Simulation summary

| formula | symmetry | system | method | remark | result | measured |
|---|---|---|---|---|---|---|
| MgPdF6 | P-31c | - | hybrid DFT (HSE06) | - | computed minimum direct energy gap 4.09 eV; bandgap calculated with spin–orbit coupling (SOC) 4.09 eV | - |
| CrSi2-type tantalum digermanide | - | - | DFT (r2SCAN) | - | theoretical density 11.26 g cm⁻³; ΔE vs. competing phases 26 meV per atom; cohesion energy 5.44 eV per atom; electronic density of states at the Fermi level N(E$_{F}$) 0.39 per eV per atom | density = 11.392 g/cm³ (CrSi2 type, X-ray density) |
| RuAsTe | P2$_{1}$/c | arsenic vacancy | r2SCAN with HSE06 band edges | further charges may be stable | number of unpaired electrons in the +1 charge state 0.00; number of unpaired electrons in the 0 charge state 1; number of unpaired electrons in the -1 charge state 0.00 | - |
| beta-As2Te3 | R-3m | electrons | r2SCAN + spin-orbit coupling | The undoped crystal's own electrons and holes change the coefficient by 10 μV/K or more up to 10¹⁸ per cm³ at 300 K, up to 10¹⁹ at 600 K and up to 10²⁰ at 900 K, and the second set's often at heavier doping and lower temperature too. Those values hang on the gap, and on giving electrons and holes the same relaxation time. r2SCAN usually makes a gap too narrow. HSE06 gives these bands a gap of 0.38 eV | peak τ-scaled power factor σS²/τ at 300 K under the constraint abs(S) ≥ 100 μV K⁻¹ 15 ×10¹⁰ W/(m K² s) | - |
| V2AgGa | P21/m | - | MACE-MPA-0 (machine-learned potential) | - | K$_{0}$ 121 GPa | - |
| C$_{8}$H$_{6}$Br$_{2}$O$_{4}$ | P2$_{1}$/c | - | r2SCAN+rVV10 shifted to the HSE06 gap | - | computed E$_{onset}$ − E$_{g}$ 0.19 eV; lowest photon energy with direct absorption coefficient α$_{dir}$ ≥ 10 μm⁻¹ 2.92 eV; absorption coefficient at 589 nm from direct transitions 0.00 per μm; photovoltaic efficiency limit of a 0.5 μm film from direct optical transitions 13.7 % | - |
| intermetallic Lu$_{6}$ZnAl$_{5}$ | Cmmm | - | PET-OMat-S (machine-learned potential) | without LO-TO splitting | highest Γ-point phonon frequency 261 1/cm | - |
| HfZr$_{2}$CoRh$_{2}$Al$_{3}$ | Amm2 | - | DFT (r2SCAN) | - | avg. Bader vol. (Hf) 13.9 Å3; avg. Bader vol. (Zr) 13.9 Å3; avg. Bader vol. (Co) 25.1 Å3; avg. Bader vol. (Rh) 25.8 Å3; avg. Bader vol. (Al) 10.0 Å3 | - |
| antifluorite lithium telluride | - | - | HSE06 with spin-orbit coupling | - | computed energy band gap 2.9 eV | - |
| barium gallium germanide (Ba$_{3}$Ga$_{4}$Ge$_{2}$) | C2/m | (001) biaxial strain, ε = +1.5% | r2SCAN+D3(BJ) | - | density of states N(E) averaged over approximately E$_{F}$ ± 0.2 eV 0.382 states/eV per atom | - |
| NaTlCl4 | I41/a | - | r2SCAN + spin-orbit coupling | - | valence-band spin-splitting energy 0.00 meV; linear-in-k valence-band spin-splitting parameter 0.00 eV Å; SOC-induced conduction-band spin splitting 0.00 meV; conduction-band spin-splitting coefficient α 0.00 eV Å | - |
| barium yttrium telluride (Ba$_{3}$YTe$_{4}$) | P2/c | - | r2SCAN+rVV10 | - | avg. Bader vol. (Ba) 29.4 Å3; avg. Bader vol. (Y) 18.2 Å3; avg. Bader vol. (Te) 50.8 Å3 | - |
| silver nitrate | R3c | - | DFT (r2SCAN) | - | m$_{e}$* 1.50 m_e | - |
| PbGeSe$_{2}$ | R3m | - | hybrid DFT (HSE06) | - | computed energy band gap 0.7 eV | - |
| copper zinc chloride (CuZnCl$_{3}$) | C2/m | - | r2SCAN+rVV10 shifted to the HSE06 gap | - | n$_{∞}$ 1.82; electronic dielectric constant 3.33; refractive index at 589 nm 1.86; Δn (long-wavelength limit) 0.057; birefringence (λ = 589 nm) 0.065; V-number 33 | - |
| CuMoSbO$_{6}$ | P4$_{2}$nm | - | r2SCAN+U | - | ab-plane effective electron mass 1.7 m_e; electron effective mass along the c axis 6.2 m_e | - |